Calculated properties

According to r²SCAN+U shifted to the HSE06 gap, CaAcCr₂O₈ (I4̄m2) has an onset of direct absorption at 10 per μm of 1.82 eV and an efficiency of an ideal solar cell 0.5 μm thick by direct absorption of 15.5 %.

According to r²SCAN shifted to the HSE06 gap, K₂ThNpO₆ (Fm3̄m) has an onset of direct absorption at 10 per μm of 4.86 eV, a direct absorption at 589 nm of 0.00 per μm and an efficiency of an ideal solar cell 0.5 μm thick by direct absorption of 0.0 %.

At the r²SCAN shifted to the HSE06 gap level, K₂TmPuO₆ (Fm3̄m) shows an onset of direct absorption at 10 per μm of 3.16 eV, a direct absorption at 589 nm of 0.00 per μm and an efficiency of an ideal solar cell 0.5 μm thick by direct absorption of 3.1 %.

At the r²SCAN shifted to the HSE06 gap + spin-orbit coupling level, ThNH (F4̄3m) shows an onset of direct absorption at 10 per μm of 3.92 eV, a direct absorption at 589 nm of 0.00 per μm and an efficiency of an ideal solar cell 0.5 μm thick by direct absorption of 0.2 %.

At the r²SCAN shifted to the HSE06 gap level, Na₃PuV₂S₆ (C2/m) shows an onset of direct absorption at 10 per μm of 1.10 eV and an efficiency of an ideal solar cell 0.5 μm thick by direct absorption of 24.8 %.

At the r²SCAN shifted to the HSE06 gap level, CaPuIrO₆ (P3̄1c) shows an onset of direct absorption at 10 per μm of 0.96 eV and an efficiency of an ideal solar cell 0.5 μm thick by direct absorption of 30.0 %.